When NaScAs2O7 (C2) is calculated with r2SCAN, the cell volume per atom is 13.1 Å³ per atom.